Computed values

## NaGaI$_{2}$ (P4/mmm)
r²SCAN+rVV10 results
mean electron effective mass: 0.28 electron masses

## Na$_{4}$GaI$_{5}$ (C2/m), (010) surface, 9.1 Å thick
vdW-DF2 results
remark: doubtful: it includes the strain energy of another functional's geometry
surface energy: 0.28 J/m²

## Y$_{3}$NiPd (C2/m)
r²SCAN results
absorption of a small sphere in water (400 to 700 nm): 21 μm²/μm³
absorption of a small sphere in water (700 to 1350 nm): 5.8 μm²/μm³

## Hf4InC2Bi (P-6m2)
r²SCAN results
plasma frequency: 4.40 eV
rms Fermi velocity: 7.27 ×10⁵ m/s
resistivity times mean free path: 18.8 ×10⁻¹⁶ Ω m²
lowest plasma frequency: 1.82 eV
highest plasma frequency: 5.23 eV
resistivity times mean free path along best axis: 13.5 ×10⁻¹⁶ Ω m²

## Na$_{2}$BeTiS$_{4}$ (I$\bar{4}$)
r²SCAN results
hole mass (in the ab plane): 3.1 m_e
hole mass (along c): 4.0 m_e

## GdIn (Pmmm)
r²SCAN results
field gradient Vzz (Gd): 1.00 ×10²¹ V/m²
field gradient's asymmetry (Gd): 0.96
quadrupole coupling size (Gd): 30.6 MHz
highest NQR line (Gd): 17.5 MHz
field gradient Vzz (In): -15.0 ×10²¹ V/m²
field gradient's asymmetry (In): 0.00

## Sr$_{2}$Ag$_{4}$SnGe$_{3}$ (P$\bar{4}$m2)
r²SCAN results
wavelength (dip in reflectance): 490 nm
reflectance (dip in reflectance): 32 %

## Ta$_{2}$Ni$_{3}$Zn (P6$_{3}$/mmc), (10$\bar{1}$0) surface, 12.6 Å thick
HSEsol results
density of states within about 0.2 eV of the Fermi level: 0.652 states/eV per atom

## Li$_{2}$Tl$_{3}$NpSe$_{6}$ (C2/m)
r²SCAN+rVV10 results
nearest neighbours (Np–Se): 2.72 Å
nearest neighbours (Li–Se): 2.79 Å
nearest neighbours (Tl–Se): 3.05 Å

## YSe(100) on InSb(100)
r²SCAN+rVV10 results
remark: this method failed a lab check: work of separation
work of separation: 0.92 J/m²

## Nb3W4Mo (P4/mmm)
WC results
density of states within about 0.2 eV of the Fermi level: 0.490 states/eV per atom

## HfS$_{2}$(0001) grown on ZnSiO$_{3}$(110)
r²SCAN+rVV10 with HSE06 band edges results
valence offset (film less substrate): 2.29 eV
conduction offset (film less substrate): -1.41 eV

## Cd/Ge(001) metal-semiconductor junction
r²SCAN results
interface energy: 0.640 J/m²

## diamond cubic silicon (Fd$\bar{3}$m), O–C defect pair ($\mathrm{O_{i}}$–$\mathrm{C_{i}}$)
HSE06 results
remark: shallow levels aren't counted
highest stable charge: 1 e
lowest stable charge: 0 e

## ordered Sr$_{0.5}$Ca$_{0.5}$O$_{2}$ (C2)
r²SCANh results
volume: 13.8 Å³ per atom

## MgSnAsP (Cc), at 300 K
r²SCAN+rVV10 results
cubic forces at classical thermal displacements percent of harmonic: 18
four phonon percent of heat carrying phonons scattering: 9
tunnelling percent of conductivity: 1